compound & symmetry & theory & remark & result \\
\hline
orthorhombic Pt$_{2}$SiTi & #26 & PBE & - & volume of the conventional unit cell 124.2 Å³; number of formula units Z 2; volume per atom 15.52 Å³ \\
monoclinic Al$_{2}$Ga$_{2}$SSe$_{4}$Te & #6 & r²SCAN+D3(BJ) & - & unit cell volume 233.0 Å³; number of formula units Z 1 \\
orthorhombic ClCsF$_{3}$KSn & #62 & r²SCAN+rVV10 & - & unit-cell volume 626.6 Å³; number of atoms in the cell 28; volume per atom 22.38 Å³ \\
tetragonal VZr & #129 & rev-vdW-DF2 & - & cell volume V 71.50 Å³; number of atoms in the cell 4 \\
cubic LiRhSnZr & #216 & r2SCAN & - & volume of the unit cell 267.4 Å³; number of atoms in the cell 16 \\
tetragonal ordered Cd$_{0.5}$Zn$_{0.5}$Cl$_{2}$ & #82 & MACE-MPA-0 (machine-learned potential) & doubtful: it relaxed to a cell whose proportions differ from the given one's by over 8% & cell volume 393.0 Å³; number of atoms in the cell 12 \\
monoclinic Au$_{5}$Cu$_{5}$Zn$_{2}$ & #12 & r2SCAN & - & unit cell volume (Z = 2) 346.1 Å³ \\
trigonal ordered GeS$_{1.5}$Se$_{0.5}$ & #156 & PET-MAD-S 1.6+D3(BJ) (machine-learned potential) & - & volume of the conventional unit cell (6 atoms) 122.6 Å³ \\